DFT results

- CaMg₃Te₄ [R3̄m]: r2SCAN+rVV10 formation enthalpy -1.22 eV atom⁻¹